Computed values

Ba₂CaTe₃ (P3̄m1, No. 164)
functional: r2SCAN+rVV10
electron occupation of the 5p subshell per barium atom: 6.0
occupied Ba 5p band centre relative to the VBM: -12.67 eV
electron occupation of the 5s subshell per tellurium atom: 1.9
occupied Te 5s band centre relative to the VBM: -9.57 eV
electron occupation of the 5p subshell per tellurium atom: 5.4
occupied Te 5p band centre relative to the VBM: -1.22 eV

La₃ScMg₂ (Cmmm, No. 65)
functional: DFT-r2SCAN
electron occupation of the 5d subshell per lanthanum atom: 2.7
centre of gravity of the occupied La 5d states with respect to the Fermi energy: -1.07 eV
electron occupation of the 4f subshell per lanthanum atom: 0.1
centre of gravity of the occupied La 4f states with respect to the Fermi energy: -0.61 eV
electron occupation of the 3d subshell per scandium atom: 1.6
centre of gravity of the occupied Sc 3d states with respect to the Fermi energy: -0.77 eV

Ru₂FeGa (Fm3̄m, No. 225)
functional: DFT-r2SCAN
electron occupation of the 4d subshell per ruthenium atom: 7.4
centre of gravity of the occupied Ru 4d states with respect to the Fermi energy: -2.53 eV
electron occupation of the 3d subshell per iron atom: 6.4
centre of gravity of the occupied Fe 3d states with respect to the Fermi energy: -3.63 eV
electron occupation of the 4s subshell per gallium atom: 1.1
centre of gravity of the occupied Ga 4s states with respect to the Fermi energy: -7.44 eV

Sr₂Ni₂Ir (Immm, No. 71)
functional: DFT-r2SCAN
electron occupation of the 3d subshell per nickel atom: 9.0
centre of gravity of the occupied Ni 3d states with respect to the Fermi energy: -1.60 eV
electron occupation of the 5d subshell per iridium atom: 8.5
centre of gravity of the occupied Ir 5d states with respect to the Fermi energy: -2.46 eV

C₁₀H₁₀Cl₄MnN₂ (C2/c, No. 15)
functional: r2SCAN+rVV10
electron occupation of the 2p subshell per carbon atom: 2.5
occupied C 2p band centre relative to the VBM: -6.36 eV
electron occupation of the 3p subshell per chlorine atom: 5.7
occupied Cl 3p band centre relative to the VBM: -2.41 eV

C₁₂H₁₂Cl₂N₂Zn (P2₁/m, No. 11)
functional: r2SCAN+rVV10
electron occupation of the 2p subshell per nitrogen atom: 3.7
occupied N 2p band centre relative to the VBM: -4.44 eV
electron occupation of the 1s subshell per hydrogen atom: 0.7
occupied H 1s band centre relative to the VBM: -4.97 eV
electron occupation of the 3d subshell per zinc atom: 10
occupied Zn 3d band centre relative to the VBM: -4.75 eV

KHgTlTe (F4̄3m, No. 216)
functional: r2SCAN+rVV10
electron occupation of the 6p subshell per thallium atom: 1.4
electron occupation of the 5s subshell per tellurium atom: 1.8
occupied Te 5s band centre relative to the VBM: -9.87 eV
electron occupation of the 5p subshell per tellurium atom: 4.7
occupied Te 5p band centre relative to the VBM: -1.14 eV

Zn₅Ga₇ (C2/m, No. 12)
functional: DFT-r2SCAN
electron occupation of the 3d subshell per zinc atom: 10
centre of gravity of the occupied Zn 3d states with respect to the Fermi energy: -7.86 eV
electron occupation of the 4s subshell per gallium atom: 1.3
centre of gravity of the occupied Ga 4s states with respect to the Fermi energy: -5.84 eV
electron occupation of the 4p subshell per gallium atom: 2.4
centre of gravity of the occupied Ga 4p states with respect to the Fermi energy: -4.43 eV

ZrW₄Mo₅ (P4/mmm, No. 123)
functional: DFT-r2SCAN
electron occupation of the 4d subshell per zirconium atom: 3.1
centre of gravity of the occupied Zr 4d states with respect to the Fermi energy: -1.93 eV
electron occupation of the 5d subshell per tungsten atom: 4.8
centre of gravity of the occupied W 5d states with respect to the Fermi energy: -2.95 eV
electron occupation of the 4d subshell per molybdenum atom: 5.3
centre of gravity of the occupied Mo 4d states with respect to the Fermi energy: -2.69 eV

Ta₃W₂ (I4/mmm, No. 139)
functional: DFT-r2SCAN
electron occupation of the 5d subshell per tantalum atom: 4.0
centre of gravity of the occupied Ta 5d states with respect to the Fermi energy: -1.99 eV
electron occupation of the 5d subshell per tungsten atom: 5.0
centre of gravity of the occupied W 5d states with respect to the Fermi energy: -1.99 eV

Y2Zr4Al3N3 (C2/c)
functional: DFT-r2SCAN
electron occupation of the 4d subshell per yttrium atom: 1.8
centre of gravity of the occupied Y 4d states with respect to the Fermi energy: -2.63 eV
electron occupation of the 4d subshell per zirconium atom: 2.8
centre of gravity of the occupied Zr 4d states with respect to the Fermi energy: -2.78 eV
electron occupation of the 3p subshell per aluminum atom: 2.4
centre of gravity of the occupied Al 3p states with respect to the Fermi energy: -2.64 eV

NaCdPSe4 (I-4)
functional: r2SCAN+rVV10
electron occupation of the 4d subshell per cadmium atom: 10
occupied Cd 4d band centre relative to the VBM: -7.76 eV
electron occupation of the 3p subshell per phosphorus atom: 2.9
electron occupation of the 4p subshell per selenium atom: 4.7
occupied Se 4p band centre relative to the VBM: -1.82 eV

Ba₆N₃Br₂Cl (C2/m, No. 12)
functional: r2SCAN+rVV10
electron occupation of the 5p subshell per barium atom: 6.0
occupied Ba 5p band centre relative to the VBM: -12.63 eV
electron occupation of the 2p subshell per nitrogen atom: 4.8
occupied N 2p band centre relative to the VBM: -0.50 eV
electron occupation of the 4p subshell per bromine atom: 5.7
occupied Br 4p band centre relative to the VBM: -4.25 eV

C₁₆H₁₂N₂O₆Zn (P1̄, No. 2)
functional: r2SCAN+rVV10
electron occupation of the 2p subshell per carbon atom: 2.7
occupied C 2p band centre relative to the VBM: -4.89 eV
electron occupation of the 2p subshell per oxygen atom: 4.8
occupied O 2p band centre relative to the VBM: -3.30 eV

Bi₂MoO₆ (I4̄2m, No. 121)
functional: DFT-r2SCAN
electron occupation of the 6s subshell per bismuth atom: 1.8
occupied Bi 6s band centre relative to the VBM: -7.96 eV
electron occupation of the 6p subshell per bismuth atom: 1.2
occupied Bi 6p band centre relative to the VBM: -3.67 eV
electron occupation of the 4d subshell per molybdenum atom: 3.4
occupied Mo 4d band centre relative to the VBM: -4.07 eV

Na₂TlCeBr₆ (R3, No. 146)
functional: r2SCAN+U
electron occupation of the 6s subshell per thallium atom: 2.0
occupied Tl 6s band centre relative to the VBM: -3.99 eV
electron occupation of the 6p subshell per thallium atom: 0.7
electron occupation of the 5d subshell per cerium atom: 1.6
electron occupation of the 4f subshell per cerium atom: 1.2
occupied Ce 4f band centre relative to the VBM: -0.12 eV